First-principles data

r²SCAN+rVV10 gives the 237Np Mössbauer spectrum of NpTlI₆ (C2/m, No. 12) a Np isomer shift relative to NpAl₂ of -7 mm/s.
DFT-r2SCAN gives the 237Np Mössbauer spectrum of NpScAg₂O₆ (P2₁/c, No. 14) a Np isomer shift relative to NpAl₂ of -79 mm/s.
r²SCAN+rVV10 predicts that the 237Np Mössbauer spectrum of Rb2BaNpSe4 (P2/m) has a Np isomer shift relative to NpAl₂ of 2 mm/s.
DFT-r2SCAN gives the 237Np Mössbauer spectrum of Cs3K2NpO6 (C2/m) a Np isomer shift relative to NpAl₂ of -80 mm/s, a Np Mössbauer quadrupole coupling constant e²qQ of -8.36 mm/s, a V_zz at the Np nucleus of -4.27 ×10²¹ V/m² and an EFG asymmetry parameter η at the Np site of 0.33.